Computed values

| Compound | Space group | Case | Functional | Remark | Formation enthalpy [eV per atom] | observed |
|---|---|---|---|---|---|---|
| strontium nickel silicide SrNi3Si2 | P63/mmc | - | DFT-r2SCAN | - | -0.55 | - |
| Ga3SbTe2 | P-3m1 | - | DFT-HSE06 | doubtful: it includes the strain energy of another functional's geometry | -0.15 | - |
| potassium hafnium nitride KHf2N3 | Cmcm | - | DFT-r2SCAN | - | -1.46 | - |
| Sc7Pd2TeSe | Imm2 | - | DFT-r2SCAN | - | -0.92 | - |
| Sc2CdSi2 | P4/mbm | - | MS0 | - | -0.56 | - |
| Re14RuOs intermetallic | P-6m2 | - | DFT-r2SCAN | - | -0.03 | - |
| strontium iron aluminum oxide Sr2FeAlO6 | P4/mmm | - | DFT-r2SCAN | - | -2.62 | - |
| Y5Si4 | Pnma | - | DFT-r2SCAN | - | -0.84 | - |
| LaIrSiN | P4/nmm | - | DFT-r2SCAN | - | -1.41 | - |
| CdInPS | R3m | - | RPA@r2SCAN | - | -0.57 | - |
| InSb3SeTe5 | R3m | - | DFT-PBEsol | doubtful: it includes the strain energy of another functional's geometry | -0.19 | - |
| Pr2Zn17 intermetallic | P63/mmc | - | DFT-r2SCAN | - | -0.30 | - |
| iron gallium tin germanide Fe4GaSn2Ge | I4mm | - | MACE-MPA-0 (machine-learned potential) | - | 0.18 | - |
| iron vanadium oxide Fe2V2O7 | C2/c | - | DFT-HSE06 | doubtful: it includes the strain energy of another functional's geometry | -2.14 | - |
| Nb3Al4 intermetallic | Immm | - | rMS-RPBEl | - | -0.24 | - |
| SrCaRh2In8 intermetallic | Pmm2 | - | DFT-PBEsol | - | -0.45 | - |
| BaAuSn intermetallic | Pmmm | - | DFT-HSE06 | doubtful: it includes the strain energy of another functional's geometry | -0.67 | - |
| Sn(BF4)F | Cc | - | r2SCAN+rVV10 | - | -2.83 | - |
| thallium gallium aluminum sulfide Tl2GaAlS4 | I-4 | - | r2SCAN+rVV10 | - | -0.85 | - |
| Li2MoO3(TeO3) | P21/c | - | PBE+U | - | -1.95 | - |
| TaPdCuIn intermetallic | F-43m | - | MS-PBEl | - | -0.11 | - |
| Pd4Ag2Au5 intermetallic | P-1 | - | DFT-r2SCAN | - | -0.12 | - |
| CaLaMgSbO6 | P21 | NM calculation | DFT-r2SCAN | - | -2.87 | - |
| iron titanium oxide FeTiO3 | P1 | - | r2SCAN+U | - | -2.59 | FeTiO3 (R-3): formation enthalpy -1235.5 kJ/mol, or -2.5609 eV/atom (298 K) |